Calculated properties

| compound | space group | method | result |
|---|---|---|---|
| Y3Mg3Pd2Ag | P-62m | r2SCAN meta-GGA | shear modulus μ 20.0 GPa; elastic modulus (E) 54.8 GPa; Poisson coefficient 0.37; theoretical density 5.49 g cm⁻³; hydrostatic bulk modulus 71.0 GPa; Ranganathan–Ostoja-Starzewski anisotropy index 0.53 |
| Ba3Ru2O10 | P3 | r2SCAN meta-GGA | shear modulus μ 16 GPa; elastic modulus (E) 41 GPa |
| SnNb5Se8 | C2/m | r2SCAN meta-GGA | shear modulus μ 33.5 GPa; elastic modulus (E) 86.9 GPa; Poisson coefficient 0.30; theoretical density 6.87 g cm⁻³; hydrostatic bulk modulus 70.6 GPa; Ranganathan–Ostoja-Starzewski anisotropy index 1.1 |
| Mg4Si2O7F2 | Imm2 | r2SCAN+rVV10 | shear modulus μ 24.8 GPa; elastic modulus (E) 65.2 GPa |